DFT results

[r2SCAN+rVV10 shifted to the HSE06 gap] BiHgInS₄ (Imma): calculated absorption edge offset above E_g = 0.95 eV, energy at which direct absorption first reaches 10 per micrometre = 2.47 eV, linear absorption coefficient (direct transitions, 589 nm) = 4.7 per μm, ideal solar conversion efficiency of a 0.5 micron thick PV cell without phonon-assisted absorption = 11.1 %